DFT results

Within DFT (PBEsol), Y6BeI12 (space group R-3) is found to have a volume of the conventional unit cell (hexagonal axes) of 2095 Å³ and a number of formula units Z of 3.
Mo3C2 (space group P63/mmc) was studied in PET-MAD-S 1.6 (machine-learned potential), where its unit cell volume (Z = 2) equals 122.1 Å³.
Within PET-OMAD-S (machine-learned potential), NaI (space group Fm-3m) is found to have a cell volume V (Z = 4) of 263.2 Å³.
Within WC, TlHCl (space group I4/mmm) is found to have a volume of the conventional unit cell of 337.4 Å³ and a number of atoms in the cell of 12.
Within r2SCAN+rVV10, ScGeTe3 (space group R-3) is found to have a cell volume V (hexagonal axes) of 934.2 Å³ and a number of atoms in the cell of 30.
Within GFN1-xTB (tight binding), In4NP2As (space group Pm) is found to have a unit cell volume (8 atoms) of 194.1 Å³.
Within rev-vdW-DF2, Cr2AsBr2I (space group Pmm2) is found to have a unit-cell volume (6 atoms) of 150.3 Å³.
Bi2MnAlO6 (space group P4/mmm) was studied in PET-OMat-S (machine-learned potential), where its volume of the unit cell (10 atoms) equals 114.3 Å³.
Within r2SCAN meta-GGA, Fe5Pt6Al (space group Cmmm) is found to have a unit cell volume (Z = 2) of 335.3 Å³ and a volume per atom of 13.97 Å³.
YCr4Ni3O12 (space group Im-3) was studied in PBE+U, where its unit cell volume equals 405.2 Å³ and its number of atoms in the cell equals 40.
SrCaMn2Bi4 (space group P4mm) was studied in SevenNet-0 (machine-learned potential) (remark: not the ground state), where its conventional cell volume (8 atoms) equals 232.1 Å³ and its volume per atom equals 29.01 Å³.
Sc2BC2 (space group I4/mmm) was studied in MACE-MPA-0 (machine-learned potential), where its volume of the conventional unit cell equals 116.7 Å³, its number of formula units Z equals 2 and its volume per atom equals 11.67 Å³.
Within vdW-DF3-opt2, silicon monoselenide (space group Pnma) is found to have a unit cell volume (8 atoms) of 170.4 Å³.
CaPdF6 (space group Fm-3m) was studied in r2SCAN+D3(BJ), where its unit-cell volume equals 564.5 Å³, its number of atoms in the cell equals 32 and its volume per atom equals 17.64 Å³.
Ca8La8Mn7Fe8NbO48 (space group P1) was studied in r2SCAN+U, where its unit-cell volume (Z = 1) equals 919.2 Å³.
Within r2SCAN meta-GGA, Lu2Fe9B (space group P6/mmm) is found to have a unit cell volume of 325.4 Å³ and a number of formula units Z of 2.